When Sr₂Si₂AsP₃ (space group #5) is calculated with DFT-r2SCAN, the unit cell volume (16 atoms) is 377.9 Å³.
We ran PET-OMat-S (machine-learned potential) on LaBiRu₂O₆ (space group #123) and found that its conventional cell volume is 126.2 Å³ and its number of formula units Z is 1.
We ran DFT-PBE on LiH (space group #216) and found that its unit cell volume is 78.88 Å³, its number of atoms in the cell is 8 and its volume per atom is 9.860 Å³.
When AsAl₃B₂N₆ (space group #156) is calculated with rev-vdW-DF2, the cell volume V is 114.2 Å³ and the number of formula units Z is 1.
When double perovskite Ca₂InTaO₆ is calculated with DFT-HSE06, the unit cell volume (20 atoms) is 249.6 Å³.
When AgAl (space group #11) is calculated with MACE-MPA-0 (machine-learned potential), the cell volume V (8 atoms) is 137.5 Å³.
We ran PET-MAD-S 1.6 (machine-learned potential) on Ag₂SnSeTe₂ (space group #36) and found that its unit cell volume is 760.0 Å³ and its number of atoms in the cell is 24.
We ran DFT-r2SCAN on NiCu2Zn (space group P4/mmm) and found that its unit-cell volume (Z = 1) is 46.00 Å³ and its volume per atom is 11.50 Å³.
When CuCNO (space group #186) is calculated with DFT-r2SCAN, the unit cell volume is 97.25 Å³, the number of atoms in the cell is 8 and the volume per atom is 12.16 Å³.
We ran DFT-r2SCAN on Mg₂PdO₄ (space group #8) and found that its volume of the unit cell is 610.4 Å³ and its number of atoms in the cell is 56.
When Ge₅S₇Se₃ (space group #156) is calculated with PBE+D3(BJ), the unit-cell volume is 303.6 Å³, the number of formula units Z is 1 and the volume per atom is 20.24 Å³.
When AuTl₃ (space group #223) is calculated with optB88-vdW, the cell volume V (8 atoms) is 224.2 Å³ and the volume per atom is 28.02 Å³.